Computed values

| Crystal | Space group | System | Method | Minimum optical phonon frequency ω_min at the Γ point (imaginary modes negative) [cm⁻¹] |
|---|---|---|---|---|
| Hf2V3Ni | R-3m | - | DFT-PBEsol | 124.5 |
| monoclinic Rb2GeCl2Br4 | C2/m, No. 12 | - | DFT (r2SCAN) | 14.93 |
| tetragonal Al2AgTi | I-4m2, No. 119 | - | MACE-MPA-0 (machine-learned potential) | 147.4 |
| Al4CO4 | Cmc21 | +0.75% uniaxial strain along [001] | DFT (r2SCAN) | 158.7 |
| monoclinic SeO2 | C2/c, No. 15 | - | rev-vdW-DF2 | 107.2 |
| C15 Co2Ti | - | - | MEAM (force field) | 94.29 |
| eta-Sn4Au | Ccce, No. 68 | -0.8% uniaxial strain along [001] | MACE-MPA-0 (machine-learned potential) | 16.34 |
| YSc3In2N6 | P3m1 | +4.5% biaxial strain in the (10-10) plane, other dimensions held | HISS | 57.50 |